DFT results

compound & symmetry & case & method & static ω_min in the supercell (SCPH, r2SCAN-corrected ML potential, T = 300 K) [cm^-1] & SCPH static frequency of the lowest cell-doubling phonon at 300 K with an r2SCAN-corrected MLIP [cm^-1] & static ω(Γ) of the lowest optical branch at T = 300 K (SCPH, ML potential corrected to r2SCAN) [cm^-1] & lattice anharmonicity σ for thermal plus zero-point displacements at 300 K by SCPH with an r2SCAN-corrected machine-learning force field & mean atomic volume at 300 K by SCPH with an r²SCAN-corrected machine-learned force field [A^3/atom] & SCPH lattice vibrational free energy at 300 K (r2SCAN-corrected machine-learned force field) [meV per atom] \\
\hline
Ta2Mo4C3N3 & Imm2 & temperature: 300 & self-consistent phonons (a learned potential corrected by r2SCAN, on DFT's structure as the potential relaxed it when warm) & 88 & 88 & 153 & 0.12 & 10.51 & 58.8 \\